orthorhombic distrontium silicide (001) surface, top layer Sr, then Si, from the bulk band edges; DFT-HSE06; surface ionization energy: 2.53 eV
La₂Si₃O₉ (10-10) surface (P6₃/m); DFT-r2SCAN; surface ionization energy: 6.25 eV
SrZnO2 (Pnma), (102) surface, ending in O over ZnO, Zn and O, from the bulk band edges; DFT-HSE06; surface ionization energy: 6.27 eV
alpha-manganese molybdate (110) surface; DFT-r2SCAN; surface ionization energy: 5.36 eV
FeGa2Se4 (I-4), (001) surface, ending in half a plane of Ga over 2 Se, from the bulk band edges; DFT-r2SCAN; surface ionization energy: 5.17 eV
cubic CsGeBr3 (Pm-3m), (221) surface, ending in half a plane of GeBr2 over CsBr, from the bulk band edges; DFT-HSE06; surface ionization energy: 4.35 eV
Sr₂ZnO₃ (001) surface (Pnma), top layer Zn, then O, from the bulk band edges; DFT-r2SCAN; surface ionization energy: 5.13 eV
La₂AgF₈ (010) surface (C2/m), top layer F, then La, from the bulk band edges; DFT-HSE06; surface ionization energy: 8.28 eV
Ca₃SiO (210) surface (Pm-3m), top layer a half-occupied layer of CaSi, then Ca₂O, from the bulk band edges; DFT-r2SCAN; surface ionization energy: 2.66 eV
In₆WO₁₂ (0001) surface (R-3); r²SCAN+rVV10; surface ionization energy: 7.18 eV
SnSiO₄ (010) surface (Cmmm), 12.9 Å thick; r²SCAN+rVV10; surface ionization energy: 7.58 eV
GaSbTe (100) surface (Pnma); DFT-r2SCAN; surface ionization energy: 5.35 eV